Calculated properties

Crystal, Space group, Theory, ⟨V_Bader⟩(Ba) [Å3], ⟨V_Bader⟩(Pd) [Å3], ⟨V_Bader⟩(In) [Å3]
BaPd4In6, P-6m2, r2SCAN, 26.5, 21.6, 20.9